First-principles data

Crystal & Space group & Method & Result \\
\hline
Pt$_{2}$PdSi & Cmcm & r²SCAN & elastic modulus c$_{11}$ 233 GPa; elastic modulus c$_{12}$ 183 GPa; elastic modulus c$_{13}$ 211 GPa; elastic modulus c$_{22}$ 272 GPa; elastic modulus c$_{23}$ 217 GPa; elastic modulus c$_{33}$ 278 GPa \\
HoCo3B2 & P6/mmm & r²SCAN & EFG V$_{zz}$ (Co) 4.18 ×10²¹ V/m²; Co quadrupolar asymmetry parameter η$_{Q}$ 0.74; Co quadrupolar coupling magnitude 42.5 MHz; Co NQR frequency ν$_{NQR}$ (highest line) 8.57 MHz; EFG V$_{zz}$ (B) -0.24 ×10²¹ V/m²; B quadrupolar asymmetry parameter η$_{Q}$ 0.13 \\
SrAg$_{4}$Sn$_{2}$ & P4$_{2}$/mnm & r²SCAN & EFG V$_{zz}$ (Sr) -1.41 ×10²¹ V/m²; Sr quadrupolar asymmetry parameter η$_{Q}$ 0.77; Sr quadrupolar coupling magnitude 10.4 MHz; Sr NQR frequency ν$_{NQR}$ (highest line) 1.65 MHz; EFG V$_{zz}$ (Ag) 2.14 ×10²¹ V/m²; Ag quadrupolar asymmetry parameter η$_{Q}$ 0.62 \\
Al$_{2}$ZrTi & P4mm & rev-vdW-DF2 & volume per atom 17.8 Å3/atom \\
MoSiP3O11 & R-3c & r²SCAN+U and HSE06 & high-frequency dielectric constant 2.64; ionic dielectric constant 2.29; index of refraction 1.62; birefringence 0.010; electronic zero-frequency reflectivity R(0) 0.057; electronic polarizability α$_{e}$ 17.5 Å³ per formula unit \\
ZrGaH & Pnma & r²SCAN & imaginary part of the interband dielectric function at 3 eV 15; imaginary part of the interband dielectric function at 5 eV 10 \\
InGa8Al2 & C2/m & r²SCAN & NN Ga–Ga separation 2.56 Å; nearest-neighbour Ga–Al distance 2.60 Å; nearest-neighbour In–Ga distance 2.74 Å \\
MgCdZn$_{4}$Se$_{6}$ & P3m1 & SevenNet-l3i5 (machine-learned potential) & minimum optical phonon frequency ω$_{min}$ at the Γ point (imaginary modes negative) 23.93 cm-1 \\